DFT results

Q: What does r2SCAN+rVV10 give for NbTcS₄ (Pm)?
A: The layer thickness between outermost atomic planes is 3.17 angstrom, the relaxation strain of the exfoliated layer is 0.0 %, the basal spacing of the crystal is 6.17 angstrom and the nearest atom-pair distance across the interlayer gap is 3.54 angstrom.